Au3In4Sn2 [I-4m2], (100) surface, 9.3 Å film
functional: HSEsol
calculated E$_{gap}$: 0.00 eV

LiAg$_{5}$F$_{6}$ [No. 12]
functional: r2SCAN
calculated E$_{gap}$: 0.38 eV

Rb$_{2}$KCdF$_{6}$ [No. 2]
functional: HSE06
calculated E$_{gap}$: 0.54 eV

In$_{2}$Al$_{4}$P$_{3}$As$_{3}$ [No. 156], (0001) in-plane biaxial strain of -2%
functional: r²SCAN+D4
calculated E$_{gap}$: 0.85 eV

MgHf$_{2}$Zr$_{6}$ [No. 187]
functional: r2SCAN
calculated E$_{gap}$: 0.00 eV

monoclinic MoTiSr2O6 [#12]
functional: HSE06
calculated E$_{gap}$: 0.54 eV

DyInI$_{3}$Br [No. 14]
functional: HSE06
remark: 4f levels left out
calculated E$_{gap}$: 3.38 eV

Ba$_{2}$FePdO$_{6}$ [No. 225]
functional: HSE06
calculated E$_{gap}$: 0.10 eV